Computed values

Calculations on Ti3MnAl2 (No. 65) with DFT (r2SCAN) yield an energy above hull of 96 meV/atom, a cohesive energy of 4.38 eV/atom, a states at Fermi level of 0.47 per eV per atom, an unenhanced Sommerfeld coefficient of 6.60 mJ/(mol K²) and a density of 4.66 g/cm³.

With DFT (r2SCAN), we obtain for Sc8CoPd2 (No. 12) an energy above hull of 20 meV/atom, a cohesive energy of 4.50 eV/atom, a states at Fermi level of 0.87 per eV per atom, an unenhanced Sommerfeld coefficient of 22.7 mJ/(mol K²) and a density of 4.66 g/cm³.

With DFT (r2SCAN), we obtain for CaMgAg (No. 63) an energy above hull of 14 meV/atom, a cohesive energy of 2.47 eV/atom, a states at Fermi level of 0.51 per eV per atom, an unenhanced Sommerfeld coefficient of 3.63 mJ/(mol K²) and a density of 3.82 g/cm³.

Calculations on Ca2Ag5Zn2 (No. 123) with DFT (r2SCAN) yield an energy above hull of 59 meV/atom, a cohesive energy of 2.57 eV/atom, a states at Fermi level of 0.36 per eV per atom, an unenhanced Sommerfeld coefficient of 7.74 mJ/(mol K²) and a density of 6.87 g/cm³.

With DFT (r2SCAN), we obtain for Cs2UNb3O12 (No. 166) an energy above hull of 70 meV/atom, a cohesive energy of 6.13 eV/atom, a states at Fermi level of 0.37 per eV per atom, an unenhanced Sommerfeld coefficient of 15.7 mJ/(mol K²), a density of 5.32 g/cm³ and a formation energy with spin-orbit coupling of -2.810 eV/atom.

Calculations on Ca4La (No. 166) with DFT (r2SCAN) yield an energy above hull of 20 meV/atom, a cohesive energy of 2.43 eV/atom, a states at Fermi level of 0.82 per eV per atom, an unenhanced Sommerfeld coefficient of 9.65 mJ/(mol K²) and a density of 2.35 g/cm³.

Calculations on Y2Rh4Ge3 (Cmce) with DFT (r2SCAN) yield an energy above hull of 65 meV/atom, a cohesive energy of 5.53 eV/atom, a states at Fermi level of 0.45 per eV per atom, an unenhanced Sommerfeld coefficient of 9.54 mJ/(mol K²) and a density of 8.80 g/cm³.

With DFT (r2SCAN), we obtain for Sr5Pt2Zn5 (C2/m) an energy above hull of 42 meV/atom, a cohesive energy of 2.78 eV/atom, a states at Fermi level of 0.58 per eV per atom, an unenhanced Sommerfeld coefficient of 16.4 mJ/(mol K²), a density of 5.86 g/cm³ and a formation energy with spin-orbit coupling of -0.453 eV/atom.

Calculations on ZrTi2Co (No. 63) with DFT (r2SCAN) yield an energy above hull of 45 meV/atom, a cohesive energy of 5.10 eV/atom, a states at Fermi level of 0.90 per eV per atom, an unenhanced Sommerfeld coefficient of 8.44 mJ/(mol K²) and a density of 6.09 g/cm³.

Calculations on Sc4ZrPd (No. 123) with DFT (r2SCAN) yield an energy above hull of 78 meV/atom, a cohesive energy of 4.57 eV/atom, a states at Fermi level of 0.94 per eV per atom, an unenhanced Sommerfeld coefficient of 13.32 mJ/(mol K²) and a density of 4.72 g/cm³.

With DFT (r2SCAN), we obtain for YNiPdSn (F-43m) an energy above hull of 110 meV/atom, a cohesive energy of 4.67 eV/atom, a states at Fermi level of 0.56 per eV per atom, an unenhanced Sommerfeld coefficient of 5.32 mJ/(mol K²), a density of 8.56 g/cm³ and a formation energy with spin-orbit coupling of -0.630 eV/atom.

With DFT (r2SCAN), we obtain for SrMnGa2Ge (No. 123) an energy above hull of 197 meV/atom, a cohesive energy of 3.22 eV/atom, a states at Fermi level of 0.32 per eV per atom, an unenhanced Sommerfeld coefficient of 3.75 mJ/(mol K²) and a density of 5.60 g/cm³.

With DFT (r2SCAN), we obtain for CrRh4CuAl2 (No. 123) an energy above hull of 13 meV/atom, a cohesive energy of 5.19 eV/atom, a states at Fermi level of 0.36 per eV per atom, an unenhanced Sommerfeld coefficient of 6.72 mJ/(mol K²) and a density of 9.16 g/cm³.

Calculations on LaIr2Sn4 (No. 62) with DFT (r2SCAN) yield an energy above hull of 0.0 meV/atom, a cohesive energy of 5.06 eV/atom, a states at Fermi level of 0.25 per eV per atom, an unenhanced Sommerfeld coefficient of 4.20 mJ/(mol K²), a density of 10.88 g/cm³ and a formation energy with spin-orbit coupling of -0.592 eV/atom.

Calculations on Sc2MgPt (No. 123) with DFT (r2SCAN) yield an energy above hull of 79 meV/atom, a cohesive energy of 4.57 eV/atom, a states at Fermi level of 0.54 per eV per atom, an unenhanced Sommerfeld coefficient of 5.12 mJ/(mol K²), a density of 6.36 g/cm³ and a formation energy with spin-orbit coupling of -0.697 eV/atom.

Calculations on TiPd6Al5 (No. 71) with DFT (r2SCAN) yield an energy above hull of 44 meV/atom, a cohesive energy of 4.77 eV/atom, a states at Fermi level of 0.46 per eV per atom, an unenhanced Sommerfeld coefficient of 12.8 mJ/(mol K²) and a density of 7.85 g/cm³.